Calculated properties

D022 Pd₃V, silver incorporated on the palladium sublattice (site 1 of 2), site fraction 1/24
functional: HSE12s
remark: doubtful
net spin moment of the cell: 17.95 μB

Ag₃RbSe₂ [No. 164], bromine incorporated on the selenium sublattice, site fraction 1/12
functional: r2SCAN+D4
net spin moment of the cell: 1 μB
largest spin moment on one atom: 0.165 μB